DFT results

r²SCAN+U predicts that BaSrLaWO6 in P222 has a magnetic moment of 0.00 Bohr magnetons per atom.